First-principles data

compound	symmetry	functional	result
Mg2Rh3O8	C2/m	DFT (r2SCAN)	average on-site IFC (Mg) 135 N/m; average on-site IFC (Rh) 519 N/m; average on-site IFC (O) 209 N/m
CaSnWO6	P-31c	DFT (r2SCAN)	average on-site IFC (Ca) 96 N/m; average on-site IFC (Sn) 436 N/m; average on-site IFC (W) 583 N/m; average on-site IFC (O) 226 N/m
BaGdF5	C2/c	DFT (r2SCAN)	average on-site IFC (Ba) 108 N/m; average on-site IFC (Gd) 262 N/m; average on-site IFC (F) 84 N/m
CaPdSi	P21/c	DFT (r2SCAN)	average on-site IFC (Ca) 77 N/m; average on-site IFC (Pd) 112 N/m; average on-site IFC (Si) 124 N/m
FeTiTaO6	P42nm	r2SCAN+U	average on-site IFC (Fe) 220 N/m; average on-site IFC (Ti) 290 N/m; average on-site IFC (Ta) 421 N/m; average on-site IFC (O) 215 N/m
SrSe2F10	C2/c	r2SCAN+rVV10	average on-site IFC (Sr) 80 N/m; average on-site IFC (Se) 497 N/m; average on-site IFC (F) 134 N/m
Mn3Sn2	Pnma	DFT (r2SCAN)	average on-site IFC (Mn) 103 N/m; average on-site IFC (Sn) 108 N/m
MnInAlS4	I-4	DFT (r2SCAN)	average on-site IFC (Mn) 110 N/m; average on-site IFC (In) 164 N/m; average on-site IFC (Al) 200 N/m; average on-site IFC (S) 140 N/m
EuH2	Pnma	DFT (r2SCAN)	average on-site IFC (Eu) 103 N/m; average on-site IFC (H) 42 N/m
YCo2Ge2	I4/mmm	DFT (r2SCAN)	average on-site IFC (Y) 95 N/m; average on-site IFC (Co) 170 N/m; average on-site IFC (Ge) 189 N/m
TiW	Fd-3m	DFT (r2SCAN)	average on-site IFC (Ti) 133 N/m; average on-site IFC (W) 184 N/m
layered perovskite La2Ti2O7	P21	DFT (r2SCAN)	average on-site IFC (La) 180 N/m; average on-site IFC (Ti) 376 N/m; average on-site IFC (O) 183 N/m